We ran DFT-r2SCAN on orthorhombic Ca₃Ir₂Si₃ [Cmcm] and found that its interband part of Im ε(ω) at a photon energy of 0.5 eV is 84, its interband part of Im ε(ω) at a photon energy of 0.75 eV is 45, its interband part of Im ε(ω) at a photon energy of 1 eV is 25, its interband part of Im ε(ω) at a photon energy of 1.25 eV is 15, its interband part of Im ε(ω) at a photon energy of 1.5 eV is 10 and its interband part of Im ε(ω) at a photon energy of 2 eV is 11.

When tetragonal LaNiCN [P4/nmm] is calculated with DFT-r2SCAN, the interband part of Im ε(ω) at a photon energy of 3 eV is 10 and the interband part of Im ε(ω) at a photon energy of 5 eV is 5.3.

We ran DFT-r2SCAN on tetragonal AgSnSe₂ [P4/mmm] and found that its interband part of Im ε(ω) at a photon energy of 0.5 eV is 33, its interband part of Im ε(ω) at a photon energy of 0.75 eV is 27, its interband part of Im ε(ω) at a photon energy of 1 eV is 7.7, its interband part of Im ε(ω) at a photon energy of 1.25 eV is 2.4, its interband part of Im ε(ω) at a photon energy of 1.5 eV is 1.6 and its interband part of Im ε(ω) at a photon energy of 2 eV is 8.6.

When cubic ScMgIrZn [F4̄3m] is calculated with DFT-r2SCAN, the interband part of Im ε(ω) at a photon energy of 3 eV is 16 and the interband part of Im ε(ω) at a photon energy of 5 eV is 11.

We ran DFT-r2SCAN on Y4CuSe3 [I4/mmm] and found that its interband part of Im ε(ω) at a photon energy of 3 eV is 6.9 and its interband part of Im ε(ω) at a photon energy of 5 eV is 5.4.

When tetragonal BaMg₂ZnSi [I4mm] is calculated with DFT-r2SCAN, the interband part of Im ε(ω) at a photon energy of 3 eV is 12 and the interband part of Im ε(ω) at a photon energy of 5 eV is 5.0.

We ran DFT-r2SCAN on orthorhombic NbNiRuRh [Pmmm] and found that its interband part of Im ε(ω) at a photon energy of 0.5 eV is 49, its interband part of Im ε(ω) at a photon energy of 0.75 eV is 43, its interband part of Im ε(ω) at a photon energy of 1 eV is 43, its interband part of Im ε(ω) at a photon energy of 1.25 eV is 41, its interband part of Im ε(ω) at a photon energy of 1.5 eV is 51 and its interband part of Im ε(ω) at a photon energy of 2 eV is 51.

When Hf2C [Fd-3m] is calculated with DFT-r2SCAN, the interband part of Im ε(ω) at a photon energy of 3 eV is 7.5 and the interband part of Im ε(ω) at a photon energy of 5 eV is 8.5.

We ran DFT-r2SCAN on Nb3Rh4Cu [Pmma] and found that its interband part of Im ε(ω) at a photon energy of 3 eV is 24 and its interband part of Im ε(ω) at a photon energy of 5 eV is 12.

When trigonal BaCaAu₂Ge₂ [P3̄m1] is calculated with DFT-r2SCAN, the interband part of Im ε(ω) at a photon energy of 0.5 eV is 22, the interband part of Im ε(ω) at a photon energy of 0.75 eV is 20, the interband part of Im ε(ω) at a photon energy of 1 eV is 15, the interband part of Im ε(ω) at a photon energy of 1.25 eV is 19, the interband part of Im ε(ω) at a photon energy of 1.5 eV is 14 and the interband part of Im ε(ω) at a photon energy of 2 eV is 14.

We ran DFT-r2SCAN on cubic Co₂₃B₆ [Fm3̄m] and found that its interband part of Im ε(ω) at a photon energy of 3 eV is 15 and its interband part of Im ε(ω) at a photon energy of 5 eV is 7.0.

When monoclinic Y₄Pd₂Zn₅ [P2/m] is calculated with DFT-r2SCAN, the interband part of Im ε(ω) at a photon energy of 3 eV is 7.9 and the interband part of Im ε(ω) at a photon energy of 5 eV is 6.2.

When LiCuAu2 [P4/mmm] is calculated with DFT-r2SCAN, the interband part of Im ε(ω) at a photon energy of 3 eV is 7.9 and the interband part of Im ε(ω) at a photon energy of 5 eV is 4.2.

We ran DFT-r2SCAN on Ba2ZnGa2 [C2/m] and found that its interband part of Im ε(ω) at a photon energy of 0.5 eV is 47, its interband part of Im ε(ω) at a photon energy of 0.75 eV is 34, its interband part of Im ε(ω) at a photon energy of 1 eV is 23, its interband part of Im ε(ω) at a photon energy of 1.25 eV is 21, its interband part of Im ε(ω) at a photon energy of 1.5 eV is 16 and its interband part of Im ε(ω) at a photon energy of 2 eV is 16.

We ran DFT-r2SCAN on tetragonal Zr₂SnGeTe₂ [P4̄m2] and found that its interband part of Im ε(ω) at a photon energy of 0.5 eV is 18, its interband part of Im ε(ω) at a photon energy of 0.75 eV is 5.9, its interband part of Im ε(ω) at a photon energy of 1 eV is 9.5, its interband part of Im ε(ω) at a photon energy of 1.25 eV is 16, its interband part of Im ε(ω) at a photon energy of 1.5 eV is 20 and its interband part of Im ε(ω) at a photon energy of 2 eV is 18.

When tau-Zr₂Ni₂₁B₆ is calculated with DFT-r2SCAN, the interband part of Im ε(ω) at a photon energy of 0.5 eV is 86, the interband part of Im ε(ω) at a photon energy of 0.75 eV is 72, the interband part of Im ε(ω) at a photon energy of 1 eV is 44, the interband part of Im ε(ω) at a photon energy of 1.25 eV is 26, the interband part of Im ε(ω) at a photon energy of 1.5 eV is 26 and the interband part of Im ε(ω) at a photon energy of 2 eV is 20.

When orthorhombic TaW₃ [Cmcm] is calculated with DFT-r2SCAN, the interband part of Im ε(ω) at a photon energy of 0.5 eV is 44, the interband part of Im ε(ω) at a photon energy of 0.75 eV is 31, the interband part of Im ε(ω) at a photon energy of 1 eV is 32, the interband part of Im ε(ω) at a photon energy of 1.25 eV is 34, the interband part of Im ε(ω) at a photon energy of 1.5 eV is 31 and the interband part of Im ε(ω) at a photon energy of 2 eV is 20.

We ran r2SCAN+rVV10 on Ni2PdTe3 [P21/m] and found that its interband part of Im ε(ω) at a photon energy of 3 eV is 6.3 and its interband part of Im ε(ω) at a photon energy of 5 eV is 6.3.

We ran DFT-r2SCAN on tetragonal ordered BaIn₃.₅Ga₀.₅ [P4̄m2] and found that its interband part of Im ε(ω) at a photon energy of 3 eV is 13 and its interband part of Im ε(ω) at a photon energy of 5 eV is 4.3.

We ran DFT-r2SCAN on CaCuAlSi2 [I-4m2] and found that its interband part of Im ε(ω) at a photon energy of 3 eV is 19 and its interband part of Im ε(ω) at a photon energy of 5 eV is 8.1.

When V7Sn [I4/mmm] is calculated with DFT-r2SCAN, the interband part of Im ε(ω) at a photon energy of 3 eV is 24 and the interband part of Im ε(ω) at a photon energy of 5 eV is 8.0.

When tetragonal Mg₄Ag₁₅Ga [P4/mmm] is calculated with DFT-r2SCAN, the interband part of Im ε(ω) at a photon energy of 0.5 eV is 49, the interband part of Im ε(ω) at a photon energy of 0.75 eV is 16, the interband part of Im ε(ω) at a photon energy of 1 eV is 7.5, the interband part of Im ε(ω) at a photon energy of 1.25 eV is 4.2, the interband part of Im ε(ω) at a photon energy of 1.5 eV is 2.5 and the interband part of Im ε(ω) at a photon energy of 2 eV is 2.6.

When hexagonal ScAu₂Al [P6₃/mmc] is calculated with DFT-r2SCAN, the interband part of Im ε(ω) at a photon energy of 3 eV is 14 and the interband part of Im ε(ω) at a photon energy of 5 eV is 9.4.

We ran DFT-r2SCAN on orthorhombic Sc₂HfRh₃Si₃ [Amm2] and found that its interband part of Im ε(ω) at a photon energy of 3 eV is 19 and its interband part of Im ε(ω) at a photon energy of 5 eV is 8.6.

We ran DFT-r2SCAN on Ni [I4/mmm] and found that its interband part of Im ε(ω) at a photon energy of 3 eV is 9.1 and its interband part of Im ε(ω) at a photon energy of 5 eV is 3.8.

When tetragonal Ca₆AgGa [I4/mmm] is calculated with DFT-r2SCAN, the interband part of Im ε(ω) at a photon energy of 0.5 eV is 69, the interband part of Im ε(ω) at a photon energy of 0.75 eV is 35, the interband part of Im ε(ω) at a photon energy of 1 eV is 22, the interband part of Im ε(ω) at a photon energy of 1.25 eV is 19, the interband part of Im ε(ω) at a photon energy of 1.5 eV is 11 and the interband part of Im ε(ω) at a photon energy of 2 eV is 4.5.

We ran DFT-r2SCAN on cubic CoZn₇ [Fm3̄m] and found that its interband part of Im ε(ω) at a photon energy of 0.5 eV is 42, its interband part of Im ε(ω) at a photon energy of 0.75 eV is 37, its interband part of Im ε(ω) at a photon energy of 1 eV is 36, its interband part of Im ε(ω) at a photon energy of 1.25 eV is 33, its interband part of Im ε(ω) at a photon energy of 1.5 eV is 35 and its interband part of Im ε(ω) at a photon energy of 2 eV is 35.

We ran DFT-r2SCAN on hexagonal Hf₃Rh₂Au₃ [P6̄2m] and found that its interband part of Im ε(ω) at a photon energy of 3 eV is 16 and its interband part of Im ε(ω) at a photon energy of 5 eV is 9.4.

We ran r2SCAN+rVV10 on orthorhombic TiS₅ [Cmcm] and found that its interband part of Im ε(ω) at a photon energy of 3 eV is 8.3 and its interband part of Im ε(ω) at a photon energy of 5 eV is 9.1.

When orthorhombic La₄NS₃ [Cmmm] is calculated with DFT-r2SCAN, the interband part of Im ε(ω) at a photon energy of 3 eV is 3.1 and the interband part of Im ε(ω) at a photon energy of 5 eV is 3.9.

We ran DFT-r2SCAN on tetragonal Ag₉InGa₂ [P4/mmm] and found that its interband part of Im ε(ω) at a photon energy of 3 eV is 5.2 and its interband part of Im ε(ω) at a photon energy of 5 eV is 3.7.

We ran DFT-r2SCAN on tetragonal MgRh₄Ge₆ [I4̄2m] and found that its interband part of Im ε(ω) at a photon energy of 0.5 eV is 28, its interband part of Im ε(ω) at a photon energy of 0.75 eV is 25, its interband part of Im ε(ω) at a photon energy of 1 eV is 20, its interband part of Im ε(ω) at a photon energy of 1.25 eV is 16, its interband part of Im ε(ω) at a photon energy of 1.5 eV is 14 and its interband part of Im ε(ω) at a photon energy of 2 eV is 16.